{"formula": "BiSr", "sg": "Pm-3m, cubic", "xc": "LDA", "total spin moment [μB per formula unit]": 0.00}
{"formula": "VAgZn2", "sg": "P4/mmm", "xc": "r2SCAN", "net moment [μB per formula unit]": 0.00}